Simulation summary

DFT-LDA run on germanium tetraiodide (P4̄3m) finished: volume of the unit cell = 199.4 Å³, number of atoms in the cell = 5
GGA-PBEsol run on PtPdSi₂ (Pmc2₁) finished: volume of the unit cell = 117.8 Å³, number of atoms in the cell = 8